Calculated properties

When monoclinic ScCuAgF6 (No. 15) is calculated with DFT-HSE06, the calculated electronic band gap is 3.5 eV.
We ran DFT-r2SCAN on the (110) surface of CoCu2 (P2/m) (8.5 Å film) and found that its calculated electronic band gap is 0.0 eV.